Computed values

La₂Pd₂Cu (space group #12)
functional: r2SCAN
volume: 23.3 Å³ per atom

MgMnV₄O₁₂ (space group #5)
functional: r2SCAN+U
mean spins with what they induce (Mn): 5 μB

amorphous Hf59Al41 oxide
functional: r2SCAN+rVV10
remark: a learned potential made the glass
electronic dielectric constant: 3.88
static dielectric constant: 17.7

Y₂Ni₃PdP₄ (space group #115)
functional: r2SCAN
absorption of a small sphere in water (400 to 700 nm): 16 μm²/μm³
absorption of a small sphere in water (700 to 1350 nm): 6.3 μm²/μm³

Mg₂Nb₂O₇ (space group #2)
functional: r2SCAN
electron density of states mass: 6.9 m_e
effective density of conduction states at 300 K: 4.6e+20 per cm³
distance to the next conduction band: 0.05 eV
hole mass: 4.2 m_e
hole density of states mass: 4.5 m_e
effective density of valence states at 300 K: 2.4e+20 per cm³

Mg₂InSbO₆ (space group #146), temperature: 300
functional: Boltzmann equation in PET-MAD, on a structure that the potential relaxed and DFT didn't
share of the lattice thermal conductivity that is tunnelling between modes at 300 K by the Boltzmann equation in a learned potential: 1.84 %
share of the heat-carrying phonons' scattering that is by four-phonon collisions at 300 K by the Boltzmann equation in a learned potential: 3.0 %
free path beyond which half of the heat is carried at 300 K by the Boltzmann equation in a learned potential: 76.2 nm
lattice thermal conductivity along a at 300 K by the Boltzmann equation in a learned potential: 12.35 W/(m K)
lattice thermal conductivity along b at 300 K by the Boltzmann equation in a learned potential: 12.35 W/(m K)
lattice thermal conductivity along c at 300 K by the Boltzmann equation in a learned potential: 12.74 W/(m K)

SrTmNpO₆ (space group #163)
functional: r2SCAN shifted to the HSE06 gap
refractive index at 589 nm (across c): 2.10
refractive index at 589 nm (along c): 1.94

Ti3Ni2Au3 (space group P-62m)
functional: r2SCAN
states at Fermi level with spin-orbit coupling: 0.61 per eV per atom

RbSmGeSe₄ (space group #19)
functional: r2SCAN+rVV10
formation energy: -1.34 eV per atom

Ti₃WMn₂ (space group #123)
functional: r2SCAN
net magnetic moment: 0.00 μB per atom

CuZnF₄ (space group #65)
functional: r2SCAN
energy above hull: 24 meV/atom
cohesive energy: 3.67 eV/atom
density: 5.02 g/cm³

GdNi₂Cd (space group #51)
functional: r2SCAN
volume: 17.6 Å³ per atom

Ti₄CBi₂N (space group #164)
functional: r2SCAN
field gradient Vzz (C): 0.27 ×10²¹ V/m²
field gradient's asymmetry (C): 0.00
field gradient Vzz (Bi): -59.7 ×10²¹ V/m²
field gradient's asymmetry (Bi): 0.00
quadrupole coupling size (Bi): 609 MHz
highest NQR line (Bi): 101 MHz

SrIn4Sn4 (space group P42/nmc)
functional: r2SCAN
nearest neighbours (In–In): 2.84 Å
nearest neighbours (Sn–Sn): 3.09 Å
nearest neighbours (Sr–Sn): 3.69 Å

Cd₄Zn₂S₃Te₃ (space group #8), -0.5% biaxial strain parallel to (001)
functional: HLE16
computed smallest direct gap: 1.254 eV

CaZnAs (space group #12)
functional: r2SCAN
energy above hull: 121 meV/atom
cohesive energy: 3.00 eV/atom
density: 4.75 g/cm³

ZnGeAs₂(100)/AlAs(100) interface, fit 2
functional: r2SCAN+rVV10
remark: not checked against measurements
valence offset (film less substrate): 0.64 eV
conduction offset (film less substrate): -0.44 eV

ZnGeSe₃ (space group #20)
functional: r2SCAN+rVV10
bulk modulus: 38 GPa

Ba₂RhPdGa₆ (space group #166)
functional: r2SCAN
states at the Fermi level: 0.35 per eV per atom

CsCoF3 (space group C2/m)
functional: r2SCAN+U and HSE06
highest polar longitudinal frequency: 474 cm-1

Rb2Hg2PdBr8 (space group C2/m)
functional: r2SCAN+SOC
remark: The undoped crystal's own electrons and holes change the coefficient by 10 μV/K or more up to 10¹⁸ per cm³ at 900 K, and the second set's often at heavier doping and lower temperature too. Those values hang on the gap, and on giving electrons and holes the same relaxation time. r2SCAN usually makes a gap too narrow; The holes are so heavy that they may hop rather than move in bands, which the calculation assumes
undoped Seebeck coefficient (900 K): -862 μV/K

DyPdTl (space group #189)
functional: r2SCAN
bulk modulus: 94 GPa

LiMnHP₂O₇ (space group #2)
functional: r2SCAN+U
field gradient Vzz (Li): -0.137 ×10²¹ V/m²
field gradient's asymmetry (Li): 0.33
quadrupole coupling size (Li): 0.133 MHz
highest NQR line (Li): 0.068 MHz
field gradient Vzz (Mn): -3.60 ×10²¹ V/m²
field gradient's asymmetry (Mn): 0.81

LaSc0.5Pd0.5O3 (space group Pnma), random alloy
functional: HSE06
computed band gap: 1.08 eV

BaAu₂SnSe₄ (space group #23)
functional: r2SCAN+rVV10
energy above hull: 22 meV/atom
cohesive energy: 3.82 eV/atom
density: 6.96 g/cm³
formation energy with spin-orbit coupling: -0.791 eV/atom

alpha-Sr₂VO₄ (space group #139)
functional: r2SCAN+U
largest atomic moment: 0.77 μB
magnetisation: 0.00 T
lead of parallel spins over the best other order: -11 meV per magnetic atom

Nb₄Co₅Bi₅ (space group #82)
functional: r2SCAN
elastic constant (C11): 231 GPa
elastic constant (C12): 89.6 GPa
elastic constant (C13): 83.0 GPa
elastic constant (C33): 247 GPa
elastic constant (C44): 61.6 GPa
elastic constant (C66): 64.3 GPa

NaTl₂WF₆ (space group #12)
functional: r2SCAN+U
magnetisation: 0.22 T

barium titanium selenide (space group #62)
functional: r2SCAN+rVV10
formation energy: -1.75 eV per atom

Ti₄Sn₂CP (space group #164), superlattice with a 1 + 1 repeat
functional: TPSS
computed band gap: 0.00 eV

C10H12BN3O2 (space group Pc)
functional: r2SCAN+rVV10
electron density of states mass: 5.0 m_e
effective density of conduction states at 300 K: 2.8e+20 per cm³
distance to the next conduction band: 0.00 eV
hole mass: 10 m_e
hole density of states mass: 8.4 m_e
effective density of valence states at 300 K: 6.1e+20 per cm³

Mg₄Cu₃ (space group #191)
functional: r2SCAN
interband ε2 (0.5 eV): 47
interband ε2 (0.75 eV): 88
interband ε2 (1 eV): 85
interband ε2 (1.25 eV): 47
interband ε2 (1.5 eV): 31
interband ε2 (2 eV): 10